DFT results

| Formula | Space group | Theory | Remark | Calculated lowest direct bandgap [eV] |
|---|---|---|---|---|
| MgK$_{2}$H$_{3}$F | Immm | DD-PBE0 | - | 6.744 |
| ordered Ge$_{1.5}$Si$_{1.5}$C | Pmm2 | SCAN | doubtful: the gap is so narrow that the bands may be crossed or inverted | 0.088 |
| GaAuBe$_{2}$Se$_{4}$ | I$\bar{4}$2m | HSE06 | - | 2.123 |
| Cd$_{4}$RbP$_{2}$As | P4/mmm | HSE06 | - | 0.903 |